Computed values

SrLa2TiO6 [R-3]
functional: r2SCAN+rVV10
volume of the unit cell (hexagonal axes): 434.4 Å³
number of formula units Z: 3
volume per atom: 14.48 Å³

Ti16ReC8As7 [P-6m2]
functional: DFT (r2SCAN)
volume of the unit cell (32 atoms): 423.7 Å³
volume per atom: 13.24 Å³

Ru [Cmcm]
functional: hybrid DFT (HSE06)
volume of the unit cell (4 atoms): 52.79 Å³

CsNd2Ag3Te5 [Cmcm]
functional: r2SCAN+rVV10
volume of the unit cell (Z = 4): 1403 Å³

Al2NP [Pmc21]
functional: hybrid DFT (HSE06)
volume of the unit cell (Z = 2): 117.6 Å³
volume per atom: 14.70 Å³

LaGaAl [P63/mmc]
functional: hybrid DFT (HSE06)
volume of the unit cell (6 atoms): 147.9 Å³

InAlSSe [Pm]
functional: PET-MAD-S 1.6+D3(BJ) (machine-learned potential)
volume of the unit cell: 203.9 Å³
number of atoms in the cell: 8

Ag2ZnGeS2Se2 [Fmm2]
functional: AM05
volume of the unit cell: 728.5 Å³
number of formula units Z: 4